When an As_S center in Ge2P2S6 (Pc, No. 7) (site 2a at 0.2 0.07 0.34) is calculated with r²SCAN+rVV10 with HSE06 band edges, the number of unpaired electrons (q = +2) is 1, the number of unpaired electrons (q = +1) is 0.00, the number of unpaired electrons (q = 0) is 1 and the number of unpaired electrons (q = -1) is 0.00.
When a Nb_Ta center in B-O5Ta2 is calculated with r²SCAN with HSE06 band edges (remark: further charges may be stable), the number of unpaired electrons (q = 0) is 0.00 and the number of unpaired electrons (q = -1) is 1.
When interstitial Sc in ScWN3 (P21/m) is calculated with r²SCAN with HSE06 band edges (remark: further charges may be stable), the number of unpaired electrons (q = +3) is 0.00, the number of unpaired electrons (q = +2) is 1 and the number of unpaired electrons (q = +1) is 0.00.
We ran r²SCAN+rVV10 with HSE06 band edges on a Te_i center in 3R-MoTe2 (remark: further charges may be stable) and found that its number of unpaired electrons (q = +2) is 0.00, its number of unpaired electrons (q = 0) is 0.00 and its number of unpaired electrons (q = -1) is 1.
We ran r²SCAN with HSE06 band edges on interstitial N in Sr2PO3N (Pnma) and found that its number of unpaired electrons (q = +2) is 1, its number of unpaired electrons (q = 0) is 1, its number of unpaired electrons (q = -1) is 0.00 and its number of unpaired electrons (q = -3) is 0.00.
We ran r²SCAN with HSE06 band edges on Al on Si's site in NaCa2Si3O8(OH) (P-1) (site 2i at 0.15 0.55 0.78) and found that its number of unpaired electrons (q = 0) is 1 and its number of unpaired electrons (q = -1) is 0.00.
We ran r²SCAN with HSE06 band edges on a V_Sn center in O6SnSrTe (P312, No. 149) and found that its number of unpaired electrons (q = +2) is 0.00, its number of unpaired electrons (q = +1) is 1, its number of unpaired electrons (q = 0) is 0.00, its number of unpaired electrons (q = -1) is 1, its number of unpaired electrons (q = -2) is 0.00 and its number of unpaired electrons (q = -3) is 1.
We ran r²SCAN with HSE06 band edges on a Ni_Mg center in Al14Mg3O24 (Cm, No. 8) (site 2a at 0.17 0 0.42) (remark: further charges may be stable) and found that its number of unpaired electrons (q = +1) is 3, its number of unpaired electrons (q = 0) is 2 and its number of unpaired electrons (q = -1) is 1.
We ran r²SCAN with HSE06 band edges on Ag on Sn's site in AgSnO(PO4) (C2/c) and found that its number of unpaired electrons (q = 0) is 1, its number of unpaired electrons (q = -1) is 0.00 and its number of unpaired electrons (q = -2) is 1.
When F on O's site in SbO2F (Cc) (site 4a at 0.07 0.08 0.75) is calculated with r²SCAN with HSE06 band edges (remark: further charges may be stable), the number of unpaired electrons (q = +1) is 0.00 and the number of unpaired electrons (q = 0) is 1.
We ran r²SCAN with HSE06 band edges on a Mg_i center in CdMg5O6 (C2/m, No. 12) (remark: further charges may be stable) and found that its number of unpaired electrons (q = +2) is 0.00 and its number of unpaired electrons (q = +1) is 1.
We ran r²SCAN with HSE06 band edges on Ti on Al's site in Sr2Al2O5 (Ima2) (site 4a at 0 0 0.5) (remark: further charges may be stable) and found that its number of unpaired electrons (q = +1) is 0.00 and its number of unpaired electrons (q = 0) is 1.
When a Mg_Ga center in Ga2GeN4Zn (I-42m, No. 121) is calculated with r²SCAN with HSE06 band edges (remark: further charges may be stable), the number of unpaired electrons (q = 0) is 1 and the number of unpaired electrons (q = -1) is 0.00.
We ran r²SCAN with HSE06 band edges on an Al_Ti center in geikielite (MgO3Ti) and found that its number of unpaired electrons (q = +2) is 1, its number of unpaired electrons (q = +1) is 0.00, its number of unpaired electrons (q = 0) is 1 and its number of unpaired electrons (q = -1) is 0.00.
We ran r²SCAN+rVV10 with HSE06 band edges on a Li_Cd center in CdMgSe2 (P3m1, No. 156) and found that its number of unpaired electrons (q = +1) is 0.00, its number of unpaired electrons (q = 0) is 1 and its number of unpaired electrons (q = -1) is 0.00.
When a S_Zn center in HgS2Zn (Pmn21, No. 31) is calculated with r²SCAN with HSE06 band edges, the number of unpaired electrons (q = +2) is 0.00, the number of unpaired electrons (q = +1) is 1, the number of unpaired electrons (q = 0) is 0.00 and the number of unpaired electrons (q = -2) is 0.00.